(110) Nb2Pd3S8 surface (No. 55), Pd termination above S, S and Nb | DFT-r2SCAN | surface energy 0.2 J/m2
Li3Mg3In2 (R3m) | DFT-r2SCAN | interband ε2 (3 eV) 13 | interband ε2 (5 eV) 2.0
Ba2CaF6 (No. 71), Li_Ca defect | r2SCAN with HSE06 band edges (remark: further charges may be stable) | emission width at 300 K (electron capture at charge 0) 1.01 eV
CaMn3O6 (P21/c) | r2SCAN+U | gap slope with pressure -3.2 meV/GPa | calculated gap slope with log volume 0.41 eV | log moment slope with log volume 0.25 | hydrostatic bulk modulus 130 GPa
Li2SnVBr6 (No. 146) | r2SCAN+U+rVV10 | energy above hull 50 meV/atom | density 4.25 g/cm³ | formation energy with spin-orbit coupling -1.250 eV/atom
Ba2NiSi3 (No. 189) | DFT-r2SCAN | elongation of the equilibrium shape 1.43 | flatness of the equilibrium shape 1 | share of the equilibrium shape on its main form of face 50 % | mean surface energy of the equilibrium shape 0.76 J/m² | formation energy of a 5 nm particle -0.406 eV per atom | sphericity of the equilibrium shape 0.93
SrBO3 (No. 1), same cell size and shape as BaBO3 | DFT-r2SCAN | lowest optical phonon at the zone centre (negative if imaginary) 68.18 cm⁻¹ | mean electronic relative permittivity 2.533 | long-wavelength refractive index (mean over directions) 1.591
ordered FeSb1.5As0.5 (No. 6), recoil-free γ-ray resonance absorption by antimony-121 | DFT-r2SCAN | mean isomer shift against InSb -0.52 mm/s
Mg2PtO4 (No. 74) | r2SCAN+rVV10 | volume 11 Å³/atom
C10H6Cl2N2S2 (P-1), at 2 GPa | DFT (LDA) | mean electron effective mass 0.85 m_e
RbNaPdC2 (No. 156) | DFT-r2SCAN | volume 23 Å³/atom
Mn6Ga5Al (Cmmm) | DFT-r2SCAN | log moment slope with log volume 0.79 | hydrostatic bulk modulus 99.2 GPa